At the HSE06+D3 level, C2H6Zn (P2_1/c, No. 14) (P = 3 GPa) shows an electron band mass of 0.91 m₀.
According to r²SCAN, La2Pd5Zn4 (Fmmm, No. 69) has a bare conduction-electron plasma energy E_p of 3.26 eV, a minimum unscreened ħω_p over polarizations of 2.59 eV, a first (lowest) plasmon energy of 9.29 eV, a plasmonic quality factor −ε_1/ε_2 at 633 nm of 0.22, a solar absorptance at zero transmittance of 39 % and a visible transmittance T_vis at a film thickness of 10 nm of 29 %.
According to r2SCAN+rVV10, Y8Te4SeS3 (R-3m, No. 166) has a bare conduction-electron plasma energy E_p of 2.26 eV, a minimum unscreened ħω_p over polarizations of 1.29 eV, a first (lowest) plasmon energy of 16.69 eV, a solar absorptance at zero transmittance of 49 %, a visible transmittance T_vis at a film thickness of 10 nm of 43 % and a width of the hyperbolic frequency range of 0.80 eV.
At the r²SCAN level, HfNiAu (Cmcm) shows a reflectance at 450 nm of 49 %, a reflectance at 550 nm of 44 %, a reflectance at 633 nm of 42 % and a reflectance at 650 nm of 42 %.
According to r2SCAN+rVV10, K5Pa3Se8 (R-3m, No. 166) has an electron band mass of 9.70 m₀.
According to PET-OMat-S (machine-learned potential), InGaAlN3 (Pmm2) has a min. optical phonon freq. at Γ (imag. as negative) of 84.88 cm⁻¹, a mean phonon thermal conductivity κ_ph at a temperature of 300 K of 54.06 W/(m K) and an average lattice thermal conductivity of the isotopically pure crystal at 300 K of 55.32 W/(m K).
At the r²SCAN level, CaMg3O4 (Cmmm, No. 65) shows an electron band mass of 0.37 m₀.
According to r2SCAN+rVV10, γ-Ca2GeO4 (101) covered by zircon-type ZrSiO4 (100) has a work of separation W_sep of 1.71 J/m^2, a shortest interatomic distance across the interface of 2.02 Å and an interface dipole of 3.18 eV.
According to r²SCAN, the (011) surface of ScFe6Ga6 (Immm) (ending in half a plane of Fe over Ga) has a mean in-plane tensile surface stress of 1.2 N/m.
At the r²SCAN level, La6RhAu2C (P2_1/c, No. 14) shows a closest La–C contact distance of 2.63 Å, a closest La–Rh contact distance of 2.85 Å and a closest La–Au contact distance of 3.12 Å.
At the r²SCAN level, Ba6SrCa5 (Cmmm, No. 65) shows a v_F,rms of 3.27 ×10⁵ m/s and a maximum plasma frequency of 1.90 eV.
According to r2SCAN+rVV10 with HSE06 band edges, a selenium interstitial in HgCd3Se4 (P-43m, No. 215) (growth conditions giving the lowest defect formation energy) has a defect formation energy of the +3 charge state for E_F at the valence band edge of 1.36 eV, a defect formation energy of the +2 charge state for E_F at the valence band edge of 0.96 eV, a defect formation energy of the +1 charge state for E_F at the valence band edge of 1.20 eV and a defect formation energy of the 0 charge state for E_F at the valence band edge of 1.51 eV.